cubic Li2S | DFT-r2SCAN | frequency of the strongest IR mode: 333 1/cm | IR intensity of the most intense mode: 1085 km/mol | infrared intensity sum: 1085 km/mol | ω_LO,max: 469 1/cm
MoCrO6 (space group P4/mmm) | DFT-r2SCAN | volume: 12.7 Å^3/atom